According to r2SCAN+rVV10, a (001)-oriented C26H20N4O18Tb2 surface (space group P-1) (terminated by O (out of HO), with HN (out of H2N), H (out of H2N), C, C, H (out of HO) and C beneath) has an E_surf of 0.31 J m-2.